DFT results

r2SCAN predicts that C2SbZr3 (space group P6_3/mmc, #194) has an orbital-resolved DOS at EF for Zr 4d (eV⁻¹ per Zr atom) of 0.43, an orbital-resolved DOS at EF for C 2p (eV⁻¹ per C atom) of 0.084, an orbital-resolved DOS at EF for Sb 5s (eV⁻¹ per Sb atom) of 0.022 and an orbital-resolved DOS at EF for Sb 5p (eV⁻¹ per Sb atom) of 0.59.
r2SCAN predicts that the (101) face of Al8Cr4Tm (space group I4/mmm, #139) (top layer a half layer of Al, then Al and Cr2Al2 and, on the other side, top layer a half layer of Al, then TmCr2Al2) has a surface energy γ̄ (mean of top and bottom surfaces) of 1.65 J/m2 and a mean tensile surface stress averaged over in-plane directions of 0.2 N/m.
TPSS gives a neutral iron vacancy (V_Fe) in filled skutterudite Fe4P12Th (calculated in a cell of 34 atoms) a theoretical max. energy gap near EF of 0.356 eV and a theoretical E_LUMO − E_HOMO of 0.000 eV.
HSE06 predicts that NiS4TiV (space group Cm, #8) has a theoretical minimum direct band gap of 1.06 eV.